Simulation summary

When Mg4Sc4ZnCu (Cmmm) is calculated with SevenNet-l3i5 (machine-learned potential) (remark: doubtful: it relaxed to a cell whose proportions differ from the given one's by over 8%), the unit cell volume (Z = 2) is 432.8 Å³ and the volume per atom is 21.64 Å³. When Zn4In (Cmcm) is calculated with r2SCAN, the unit-cell volume is 336.6 Å³ and the number of atoms in the cell is 20. We ran PBEsol on CaCdF4 (P4/mmm) and found that its cell volume is 79.34 Å³ and its number of atoms in the cell is 6. We ran PBE on Sm3Cr4Ge4 (Immm) and found that its conventional cell volume is 444.0 Å³, its number of atoms in the cell is 22 and its volume per atom is 20.18 Å³. We ran PET-OMAD-S (machine-learned potential) on Ir$_2$Au$_5$ (C2/m, #12) and found that its volume of the unit cell (14 atoms) is 224.9 Å³ and its volume per atom is 16.06 Å³. We ran HSE06 on K$_2$SrNb$_6$Cl$_{18}$ (R-3, #148) and found that its unit cell volume (hexagonal axes) is 2038 Å³, its number of formula units Z is 3 and its volume per atom is 25.16 Å³. We ran PET-MAD-S 1.6 (machine-learned potential) on ZrNi$_4$As$_2$ (P4$_2$/mnm, #136) and found that its volume of the unit cell is 183.9 Å³, its number of atoms in the cell is 14 and its volume per atom is 13.13 Å³. We ran HISS on TiCoSi (P-62m) and found that its volume of the conventional unit cell is 111.1 Å³ and its number of formula units Z is 3. We ran r2SCAN on Ag$_3$AlS$_4$ (Pc, #7) and found that its unit cell volume (16 atoms) is 351.4 Å³. When W2Mo2Ge3Si5 (Amm2) is calculated with r2SCAN, the conventional cell volume (24 atoms) is 336.7 Å³ and the volume per atom is 14.03 Å³. When GdLaN2 (R-3m) is calculated with r2SCAN, the cell volume (hexagonal axes) is 203.7 Å³ and the number of atoms in the cell is 12. When NiAs$_2$S$_4$ (Pnma, #62) is calculated with r2SCAN+rVV10, the unit cell volume (Z = 4) is 576.8 Å³. When InB$_3$Sb$_2$As$_2$ (Amm2, #38) is calculated with PBEsol, the unit cell volume is 303.6 Å³, the number of atoms in the cell is 16 and the volume per atom is 18.97 Å³. We ran PBE on PtAu (Pm-3m, #221) and found that its unit-cell volume is 33.69 Å³ and its number of atoms in the cell is 2. We ran rev-vdW-DF2 on WHfS$_2$Se$_2$ (P3m1, #156) and found that its unit cell volume (6 atoms) is 126.6 Å³ and its volume per atom is 21.10 Å³. We ran GFN1-xTB (tight binding) on TiSe2 (P42/mnm) (remark: doubtful: it relaxed to a cell whose proportions differ from the given one's by over 8%) and found that its volume of the unit cell (Z = 2) is 126.5 Å³. We ran rVV10 on MoPt$_2$S$_6$ (C2/m, #12) and found that its unit-cell volume (18 atoms) is 367.8 Å³. We ran r2SCAN on Ca$_2$AgSb (Fm-3m, #225) and found that its cell volume V is 428.3 Å³ and its number of formula units Z is 4. When ScInS$_2$ (P6$_3$/mmc, #194) is calculated with PBEsol+D3(BJ)-ATM, the conventional cell volume (8 atoms) is 164.7 Å³. When Bi$_2$MgI$_2$ (R-3m, #166) is calculated with r2SCAN+rVV10, the cell volume V (hexagonal axes, 15 atoms) is 557.1 Å³ and the volume per atom is 37.14 Å³. When Ce$_2$YH$_6$ (I4/mmm, #139) is calculated with r2SCAN, the conventional cell volume is 239.9 Å³ and the number of atoms in the cell is 18. We ran r2SCAN on Mg$_3$AsN (Imma, #74) and found that its volume of the conventional unit cell is 297.8 Å³ and its number of atoms in the cell is 20. We ran r2SCAN on Zr2Sc4FeAs2 (Amm2) and found that its unit cell volume (Z = 2) is 354.1 Å³ and its volume per atom is 19.67 Å³. We ran r2SCAN on Sr$_4$SnO$_6$ (R-3c, #167) and found that its unit cell volume (hexagonal axes, 66 atoms) is 1021 Å³ and its volume per atom is 15.47 Å³.